DFT results

According to DFT-r2SCAN, the vanadium nickel selenide VNi3Se4 [Imm2, no. 44] has a magnetic moment per atom of 0.10 μB per atom.